First-principles data

Cu2InAlTe4 (I-4) | r²SCAN | magnetic moment per formula unit: 0.00 μB
MnCoAl2 (I4/mmm) | r²SCAN | magnetic moment per formula unit: 0.00 μB
KPrS2 (R-3m) | HSE06 (remark: other calculations of this phase find no net moment) | magnetic moment per formula unit: 2.0 μB
caesium peroxide (Immm) | r²SCAN | magnetic moment per formula unit: 0.00 μB
Sr2H3 (P63/mmc) | r²SCAN | magnetic moment per formula unit: 0.00 μB
Sc4Bi3Se (Cmmm) | PBEsol | magnetic moment per formula unit: 0.00 μB
LiTa5Ru6 (Immm) | r²SCAN | magnetic moment per formula unit: 0.00 μB
TiV4O6 (P-31m) | r2SCAN+U | magnetic moment per formula unit: 0.00 μB
SrCu2Sn2 (C2/m) | r²SCAN | magnetic moment per formula unit: 0.00 μB
Y2AgIn2 (P4/mbm) | r²SCAN | magnetic moment per formula unit: 0.18 μB
Fe3Ni5 (Cmmm) | WC | magnetic moment per formula unit: 11.13 μB
zinc blende germanium carbide (F-43m) | r2SCAN+rVV10 | magnetic moment per formula unit: 0.00 μB
Hf2CrN (Immm) | LDA | magnetic moment per formula unit: 0.00 μB
Lu3MgC (Pm-3m) | r²SCAN | magnetic moment per formula unit: 0.93 μB
MnP-type platinum monogermanide | r²SCAN | magnetic moment per formula unit: 0.00 μB
zinc blende cobalt monoxide (F-43m) | r2SCAN+U | magnetic moment per formula unit: 0.00 μB